We ran r2SCAN on Au8GaGe2 in P2/m and found that its ε2^inter(0.5 eV) is 91, its ε2^inter(0.75 eV) is 69, its ε2^inter(1 eV) is 52, its ε2^inter(1.25 eV) is 41, its ε2^inter(1.5 eV) is 30 and its ε2^inter(2 eV) is 16.
We ran r2SCAN on tetragonal AlNi9Si2 in P4/mmm and found that its ε2^inter(3 eV) is 8.8 and its ε2^inter(5 eV) is 8.0.
When orthorhombic InZn2Ir2RhY3 in Amm2 is calculated with r2SCAN, the ε2^inter(0.5 eV) is 84, the ε2^inter(0.75 eV) is 57, the ε2^inter(1 eV) is 32, the ε2^inter(1.25 eV) is 36, the ε2^inter(1.5 eV) is 32 and the ε2^inter(2 eV) is 19.
When monoclinic Nb3HfMg2N6 in C2/m is calculated with r2SCAN, the ε2^inter(3 eV) is 4.7 and the ε2^inter(5 eV) is 4.1.